Simulation summary

α-quartz germanium oxide in P3121, No. 152, vacancy-Si pair (VGe–SiGe); HSE06 (remark: Si_Ge–v_Ge(0) has rearranged away from the named sites; the host may rearrange around Si_Ge–v_Ge(0); the host may rearrange around Si_Ge–v_Ge(-2); Si_Ge–v_Ge can rearrange into a lower defect); transition level above valence band (0/-2) 3.77 eV; transition level below conduction band (0/-2) 1.70 eV
monoclinic ZrCr2S4 in C2/m, No. 12; r2SCAN; log moment slope with log volume 0.94; hydrostatic bulk modulus 76.7 GPa
tetragonal SiGe3O8 in P-4, No. 81; PBEsol (remark: without LO-TO splitting); highest zone-center phonon frequency 1008 cm-1
LaPO4 in P21/c; PBE; elastic constant C33 146 GPa; elastic constant C44 42.3 GPa; elastic constant C66 43.1 GPa
orthorhombic InYBa2S5 in Cmc21, No. 36, valence-band holes; r²SCAN + spin-orbit coupling; Seebeck coefficient at 300 K (doping 1e+18 per cm³) 539 μV/K; Seebeck coefficient at 300 K (doping 1e+19 per cm³) 344 μV/K; Seebeck coefficient at 300 K (doping 1e+20 per cm³) 170 μV/K; Seebeck coefficient at 300 K (doping 1e+21 per cm³) 72 μV/K
cubic TlPt3 in Pm-3m, No. 221; PBEsol; formation energy -0.03 eV/atom
hexagonal Mo3WSe8 in P-6m2, No. 187, -1% biaxial strain parallel to (0001); M06-SX; computed smallest direct gap 2.141 eV
orthorhombic InIrRuSc in Pmmm, No. 47; r2SCAN; quadrupole coupling size (Ru) 40.9 MHz; highest NQR line (Ru) 11.8 MHz; field gradient Vzz (In) 5.50 ×10²¹ V/m²; field gradient's asymmetry (In) 0.77; quadrupole coupling size (In) 103 MHz; highest NQR line (In) 16.3 MHz
triclinic La2Ba2Si4O13 in P-1, No. 2; r2SCAN; electron density of states mass 24 m_e; effective density of conduction states at 300 K 2.9e+21 per cm³; distance to the next conduction band 0.03 eV; hole mass 20 m_e; hole density of states mass 12 m_e; effective density of valence states at 300 K 1.1e+21 per cm³
TlPd2Se3 in P-3m1; r2SCAN; volume 23.6 Å³/atom
hexagonal Sn2Ti6As in P-62m, No. 189; r2SCAN; colour CIELAB (L*) 74; colour CIELAB (a*) 4; colour CIELAB (b*) -4; colour CIELAB (C*) 5
orthorhombic HgAg2SiS4 in Pmn21, No. 31; r2SCAN; vibrational free energy (50 K) 35 meV/atom; vibrational free energy (100 K) 29 meV/atom; vibrational free energy (200 K) 5 meV/atom; vibrational free energy (298 K) -28 meV/atom; vibrational free energy (600 K) -173 meV/atom; vibrational free energy (1000 K) -422 meV/atom
tetragonal Ga2GeSe in I-42d, No. 122; HSE06 + spin-orbit coupling; undoped Seebeck coefficient (a, 900 K) -467 μV/K; undoped Seebeck coefficient (c, 900 K) -477 μV/K
DyNi4Cd in F-43m; r2SCAN (remark: 4f moments left out); log moment slope with log volume 5.44; hydrostatic bulk modulus 146 GPa
C12H11FO4S in P-1; r²SCAN + spin-orbit coupling; valence spin splitting 0.00 meV; valence spin splitting coefficient α 0.00 eV Å; conduction spin splitting 0.00 meV; conduction spin splitting coefficient α 0.00 eV Å
monoclinic Zn2Co3La8 in P2/m, No. 10; r2SCAN; electrons per atom (filled shells, Zn 3d) 9.9; band centre from the Fermi level (filled shells, Zn 3d) -7.28 eV